{"formula": "intermetallic Mn4Fe2Ga3", "sg": "P-3m1, #164", "xc": "r2SCAN", "minimum Fe–Ga interatomic distance [Å]": 2.48, "minimum Mn–Ga interatomic distance [Å]": 2.55}
{"formula": "La2O2(CN2)", "sg": "P-3m1", "xc": "r2SCAN", "minimum C–N interatomic distance [Å]": 1.23, "minimum La–O interatomic distance [Å]": 2.40}
{"formula": "CuO6SeZn2", "sg": "C2/c, #15", "xc": "r2SCAN+U", "minimum Se–O interatomic distance [Å]": 1.79, "minimum Zn–O interatomic distance [Å]": 1.93, "minimum Cu–O interatomic distance [Å]": 1.97}
{"formula": "Ag3(SeO4)F", "sg": "P-43m", "xc": "r2SCAN", "minimum Se–O interatomic distance [Å]": 1.66, "minimum Ag–O interatomic distance [Å]": 2.45, "minimum Ag–F interatomic distance [Å]": 2.55}